First-principles data

Formula & Symmetry & System & Functional & Remark & Result \\
\hline
TiSi2O6 & C2/c & mobile holes (h⁺) & r2SCAN+SOC & - & thermoelectric power at 300 K and a carrier density of 1e+18 cm⁻³ 684 μV/K; thermoelectric power at 300 K and a carrier density of 1e+19 cm⁻³ 486 μV/K; thermoelectric power at 300 K and a carrier density of 1e+20 cm⁻³ 288 μV/K; thermoelectric power at 300 K and a carrier density of 1e+21 cm⁻³ 98 μV/K \\
BiAsTe3 & P21/m & CB electrons & HSE06+SOC & - & thermoelectric power at 300 K and a carrier density of 1e+18 cm⁻³ -513 μV/K; thermoelectric power at 300 K and a carrier density of 1e+19 cm⁻³ -316 μV/K; thermoelectric power at 300 K and a carrier density of 1e+20 cm⁻³ -130 μV/K; thermoelectric power at 300 K and a carrier density of 1e+21 cm⁻³ -24 μV/K \\
SrHfV2O8 & C2/m & electrons & HSE06+SOC & - & thermoelectric power at 300 K and a carrier density of 1e+18 cm⁻³ -536 μV/K; thermoelectric power at 300 K and a carrier density of 1e+19 cm⁻³ -340 μV/K; thermoelectric power at 300 K and a carrier density of 1e+20 cm⁻³ -160 μV/K; thermoelectric power at 300 K and a carrier density of 1e+21 cm⁻³ -36 μV/K \\
thallium vanadium sulfide & I-43m & mobile holes (h⁺) & r2SCAN+SOC & - & thermoelectric power at 300 K and a carrier density of 1e+18 cm⁻³ 722 μV/K; thermoelectric power at 300 K and a carrier density of 1e+19 cm⁻³ 524 μV/K; thermoelectric power at 300 K and a carrier density of 1e+20 cm⁻³ 328 μV/K; thermoelectric power at 300 K and a carrier density of 1e+21 cm⁻³ 147 μV/K \\
Cd4Te3S & Pmm2 & mobile holes (h⁺) & r2SCAN+SOC & The undoped crystal's own electrons and holes change the coefficient by 10 μV/K or more up to 10¹⁸ per cm³ at 900 K, and the second set's often at heavier doping and lower temperature too. Those values hang on the gap, and on giving electrons and holes the same relaxation time. r2SCAN usually makes a gap too narrow. HSE06 gives these bands a gap of 1.15 eV & thermoelectric power at 300 K and a carrier density of 1e+18 cm⁻³ 423 μV/K; thermoelectric power at 300 K and a carrier density of 1e+19 cm⁻³ 242 μV/K; thermoelectric power at 300 K and a carrier density of 1e+20 cm⁻³ 111 μV/K; thermoelectric power at 300 K and a carrier density of 1e+21 cm⁻³ 26 μV/K \\
Zn4BeS5 & I-4m2 & electrons & r2SCAN+SOC & - & thermoelectric power at 300 K and a carrier density of 1e+18 cm⁻³ -310 μV/K; thermoelectric power at 300 K and a carrier density of 1e+19 cm⁻³ -134 μV/K; thermoelectric power at 300 K and a carrier density of 1e+20 cm⁻³ -37 μV/K \\
selenium monosulfide & C2 & CB electrons & HSE06+SOC & - & thermoelectric power at 300 K and a carrier density of 1e+18 cm⁻³ -534 μV/K; thermoelectric power at 300 K and a carrier density of 1e+19 cm⁻³ -338 μV/K; thermoelectric power at 300 K and a carrier density of 1e+20 cm⁻³ -162 μV/K; thermoelectric power at 300 K and a carrier density of 1e+21 cm⁻³ -65 μV/K \\
Ag2MgSiS4 & I-42m & mobile holes (h⁺) & r2SCAN+SOC & - & thermoelectric power at 300 K and a carrier density of 1e+18 cm⁻³ 621 μV/K; thermoelectric power at 300 K and a carrier density of 1e+19 cm⁻³ 423 μV/K; thermoelectric power at 300 K and a carrier density of 1e+20 cm⁻³ 229 μV/K; thermoelectric power at 300 K and a carrier density of 1e+21 cm⁻³ 94 μV/K \\
vacancy-ordered double perovskite cesium hexabromotellurate(IV) & - & CB electrons & HSE06+SOC & - & thermoelectric power at 300 K and a carrier density of 1e+18 cm⁻³ -507 μV/K; thermoelectric power at 300 K and a carrier density of 1e+19 cm⁻³ -311 μV/K; thermoelectric power at 300 K and a carrier density of 1e+20 cm⁻³ -135 μV/K; thermoelectric power at 300 K and a carrier density of 1e+21 cm⁻³ -34 μV/K \\
BaMgAsF & P4/nmm & mobile holes (h⁺) & r2SCAN+SOC & - & thermoelectric power at 300 K and a carrier density of 1e+18 cm⁻³ 550 μV/K; thermoelectric power at 300 K and a carrier density of 1e+19 cm⁻³ 354 μV/K; thermoelectric power at 300 K and a carrier density of 1e+20 cm⁻³ 177 μV/K; thermoelectric power at 300 K and a carrier density of 1e+21 cm⁻³ 56 μV/K \\
9R perovskite barium metasilicate & - & CB electrons & r2SCAN+SOC & - & thermoelectric power at 300 K and a carrier density of 1e+18 cm⁻³ -390 μV/K; thermoelectric power at 300 K and a carrier density of 1e+19 cm⁻³ -200 μV/K; thermoelectric power at 300 K and a carrier density of 1e+20 cm⁻³ -64 μV/K \\
columbite-type magnesium metavanadate & Pbcn & mobile holes (h⁺) & HSE06+SOC & - & thermoelectric power at 300 K and a carrier density of 1e+18 cm⁻³ 640 μV/K; thermoelectric power at 300 K and a carrier density of 1e+19 cm⁻³ 442 μV/K; thermoelectric power at 300 K and a carrier density of 1e+20 cm⁻³ 247 μV/K; thermoelectric power at 300 K and a carrier density of 1e+21 cm⁻³ 96 μV/K \\
delafossite SmCuO2 & - & CB electrons & r2SCAN+SOC & - & thermoelectric power at 300 K and a carrier density of 1e+18 cm⁻³ -547 μV/K; thermoelectric power at 300 K and a carrier density of 1e+19 cm⁻³ -350 μV/K; thermoelectric power at 300 K and a carrier density of 1e+20 cm⁻³ -165 μV/K; thermoelectric power at 300 K and a carrier density of 1e+21 cm⁻³ -47 μV/K \\
BiZn2VO6 & P-1 & holes & r2SCAN+SOC & - & thermoelectric power at 300 K and a carrier density of 1e+18 cm⁻³ 708 μV/K; thermoelectric power at 300 K and a carrier density of 1e+19 cm⁻³ 510 μV/K; thermoelectric power at 300 K and a carrier density of 1e+20 cm⁻³ 315 μV/K; thermoelectric power at 300 K and a carrier density of 1e+21 cm⁻³ 148 μV/K \\
CaMg2Bi2 & P-3m1 & CB electrons & r2SCAN+SOC & The undoped crystal's own electrons and holes change the coefficient by 10 μV/K or more up to 10¹⁸ per cm³ at 600 K and up to 10¹⁹ at 900 K, and the second set's often at heavier doping and lower temperature too. Those values hang on the gap, and on giving electrons and holes the same relaxation time. r2SCAN usually makes a gap too narrow. HSE06 gives these bands a gap of 0.51 eV & thermoelectric power at 300 K and a carrier density of 1e+18 cm⁻³ -511 μV/K; thermoelectric power at 300 K and a carrier density of 1e+19 cm⁻³ -316 μV/K; thermoelectric power at 300 K and a carrier density of 1e+20 cm⁻³ -143 μV/K; thermoelectric power at 300 K and a carrier density of 1e+21 cm⁻³ -40 μV/K \\
Rb2SrP2O7 & C2/c & mobile holes (h⁺) & HSE06+SOC & The holes are so heavy that they may hop rather than move in bands, which the calculation assumes & thermoelectric power at 300 K and a carrier density of 1e+18 cm⁻³ 705 μV/K; thermoelectric power at 300 K and a carrier density of 1e+19 cm⁻³ 506 μV/K; thermoelectric power at 300 K and a carrier density of 1e+20 cm⁻³ 311 μV/K; thermoelectric power at 300 K and a carrier density of 1e+21 cm⁻³ 136 μV/K \\